Formula  Symmetry  Case  Method  Remark  Result
cubic ZrRu(100)/orthorhombic La3TaO7(110) contact  -  -  r2SCAN+rVV10 with HSE06 band edges  this method failed a lab check: a barrier's change between two metals on one substrate  Schottky barrier Φ_n 1.91 eV; Schottky barrier Φ_p 3.01 eV
tetragonal MgSe (magnesium selenide)  P4_2/mnm, #136  under biaxial strain of +1.6% in the (100) plane, other dimensions fixed  r²SCAN  -  static k value 6.7
monoclinic SiS2 (silicon disulfide)  P2_1/c, #14  (0 0 1)-oriented surface, 2 S termination above S  r2SCAN+rVV10  -  outward relaxation of surface S atoms relative to the slab center 0.08 Å
hexagonal TiO (titanium monoxide)  P6_3/mmc, #194  -  r2SCAN+U  -  total magnetic moment per atom 0.00 Bohr magnetons per atom
Al16Si2B6O37  C2/m  -  r²SCAN  -  occupation n_3p per Al atom 0.7; occupied Al 3p band centre relative to the VBM -4.61 eV; occupation n_3p per Si atom 0.9; occupied Si 3p band centre relative to the VBM -5.75 eV; occupation n_2p per B atom 1.0; occupied B 2p band centre relative to the VBM -5.41 eV
antifluorite dimagnesium carbide  -  -  r²SCAN  -  average ħω_LO 72 meV
rhombohedral MnTi3O6  R3, #146  neutral V_O, at the O-rich extreme  r²SCAN  -  E_f 5.93 eV
trigonal BaBiSbO6  P-31c, #163  K_Ba, in equilibrium with the host's decomposition products  r2SCAN with HSE06 band edges  further charges may be stable  ΔH_f (E_F = E_VBM + E_g/2) 1.75 eV
tetragonal LaRh2PdB  P4/mmm, #123  -  r²SCAN  -  Pd-site V_zz -8.36 ×10²¹ V/m²; electric field gradient asymmetry η at the palladium nucleus 0.00; Pd quadrupolar coupling constant C_Q (absolute value) 133 MHz; highest Pd NQR frequency 40.0 MHz; B-site V_zz 0.36 ×10²¹ V/m²; electric field gradient asymmetry η at the boron nucleus 0.00
cubic FeZrTe  F-43m, #216  for T = 300 K  r²SCAN  -  cutoff frequency for 50% of the phonon heat transport 112 cm^-1; cutoff frequency for 90% of the phonon heat transport 185 cm^-1
rhombohedral Y4ScAl2  R-3m, #166  -  r²SCAN  -  atomic volume 26.8 Å³/atom
MgCdZn2Te4  P-42m  -  SevenNet-0 (machine-learned potential)  -  lowest q = 0 optical phonon frequency ν_opt (minus sign if imaginary) 40.98 cm^-1
orthorhombic Co2Al2GaSi  Imma, #74  -  HISS  -  atomic volume 13.4 Å³/atom
orthorhombic Sc2SeS2  Immm, #71  Mg_Sc  r2SCAN with HSE06 band edges  further charges may be stable  0–0 transition energy for electron capture starting from charge state 0 1.93 eV; reorganization energy for electron capture by the q = 0 defect 0.45 eV; avg. phonon energy (e⁻ capture at q = 0) 31 meV; Huang–Rhys factor S (lower bound, electron capture, q = 0) 14.7; classical electron capture barrier ΔE_b (initial charge 0) 1.21 eV; emission maximum assuming radiative electron capture by a center of charge 0 1.48 eV
trigonal KInZrF6  P-31c, #163  -  r2SCAN shifted to the HSE06 gap  -  direct absorption edge (α = 1 μm⁻¹) 4.31 eV; computed onset–gap separation (E_onset − E_gap) 0.00 eV; direct absorption edge (α = 10 μm⁻¹) 4.58 eV; coefficient of direct absorption for 589 nm light 0.00 per μm; ideal solar cell efficiency for a 0.5 μm thick absorber with direct absorption only 0.0 %
tetragonal AlInP2(001) [zincblende (100)] covered by tetragonal FeNi(001)  -  -  r2SCAN+rVV10  -  shortest interatomic distance across the interface 2.17 Å; interface dipole 0.423 eV
C4H6CdO2S4  C2/c  -  r2SCAN+rVV10  -  mean on-site force constant Φ_ii of Cd 82 N/m; mean on-site force constant Φ_ii of H 231 N/m; mean on-site force constant Φ_ii of C 681 N/m; mean on-site force constant Φ_ii of O 478 N/m; mean on-site force constant Φ_ii of S 206 N/m
hexagonal La3PtIn3Ge2  P-62m, #189  -  r²SCAN  -  5d-projected local density of states at the Fermi level per eV per lanthanum atom 0.66; 4f-projected local density of states at the Fermi level per eV per lanthanum atom 0.084; 5d-projected local density of states at the Fermi level per eV per platinum atom 0.33; 5s-projected local density of states at the Fermi level per eV per indium atom 0.075; 5p-projected local density of states at the Fermi level per eV per indium atom 0.27; 4s-projected local density of states at the Fermi level per eV per germanium atom 0.053
Cu2Au2Ag  C2/c  +1.5% biaxial strain in the (001) plane  r²SCAN  -  lowest q = 0 optical phonon frequency ν_opt (minus sign if imaginary) 36.33 cm^-1
NbMo3S2Se6  P3m1  -  r2SCAN+D3(BJ)  -  lowest q = 0 optical phonon frequency ν_opt (minus sign if imaginary) 17.00 cm^-1
monoclinic ordered HfZnGe0.5Si0.5  C2/m, #12  (3 1 -2)-oriented surface  r²SCAN  -  WF 4.41 eV
CaH2CdO2Cl2  P3m1  neutral H vacancy (site 2 of 2), 32-atom cell  r²SCAN  -  total spin magnetic moment of the cell 1 Bohr magnetons; largest atomic spin magnetic moment 0.889 Bohr magnetons
spinel zinc thioaluminate  -  V_S  r2SCAN with HSE06 band edges  further charges may be stable  transition level (2+/0) above E_v 2.16 eV; transition level (2+/0) below E_c 1.27 eV
SrSeO4  P21/c  Y on Sr's site, in equilibrium with the phases into which the crystal would decompose  r2SCAN with HSE06 band edges  -  ΔH_f (E_F = E_VBM + E_g/2) 0.60 eV
CuHg2AlTe4  Pmn21  (010) surface, ending in Hg2Te2 over CuAlTe2, from the bulk band edges  HSE  -  surface IP 5.21 eV
orthorhombic AcBr2I  Cmcm, #63  +2% [010] uniaxial strain  HSE  -  computed energy band gap 3.79 eV
trigonal Al6P3As2Sb  P3m1, #156  -  PET-MAD-S 1.6 (machine-learned potential)  -  lowest q = 0 optical phonon frequency ν_opt (minus sign if imaginary) 45.33 cm^-1; average lattice thermal conductivity at 300 K 31.50 W m⁻¹ K⁻¹; lattice thermal conductivity perpendicular to the c axis at 300 K 39.81 W m⁻¹ K⁻¹; c-axis lattice thermal conductivity at 300 K 14.88 W m⁻¹ K⁻¹; orientation-averaged phonon thermal conductivity at 300 K for isotopically pure material 31.65 W m⁻¹ K⁻¹
rhombohedral YMgPt4Ga2  R-3m, #166  -  r²SCAN  -  Y-site V_zz -2.64 ×10²¹ V/m²; electric field gradient asymmetry η at the yttrium nucleus 0.00; Mg-site V_zz -0.10 ×10²¹ V/m²; electric field gradient asymmetry η at the magnesium nucleus 0.00; Mg quadrupolar coupling constant C_Q (absolute value) 0.460 MHz; highest Mg NQR frequency 0.138 MHz
rhombohedral BaMg(SeO4)2  R-3, #148  -  r2SCAN shifted to the HSE06 gap  -  ordinary refractive index at 589 nm 1.77; c-axis refractive index at 589 nm 1.72
orthorhombic Y3Al2Si2  Immm, #71  -  r²SCAN  -  shear modulus 60.9 GPa; E 147 GPa; Poisson's ratio 0.20; mass density 4.04 g/cm^3; hydrostatic bulk modulus 81.2 GPa; universal anisotropy index A^U 0.35
monoclinic K3CuNi2F9  C2/m, #12  -  r2SCAN+U  -  energy above the hull (EAH) 7 meV/atom; mass density 4.00 g/cm^3
monoclinic Hf3Ti2Al4  C2/m, #12  -  r²SCAN  -  bare conduction-electron plasma energy E_p 2.19 eV; lowest of the three principal unscreened plasma energies 1.75 eV; position of the lowest plasmon resonance 16.45 eV; solar absorptance of an opaque sample 45 %; daylight transmission at 10 nm thickness 22 %; hyperbolic bandwidth 0.00 eV